Simulation summary

compound  space group  method  N(EF) with SOC [per eV per atom]
RhNiTe₆  R3̄, no. 148  r2SCAN  0.59
Am₂RbCl₈  C2/m, no. 12  r2SCAN+rVV10  0.78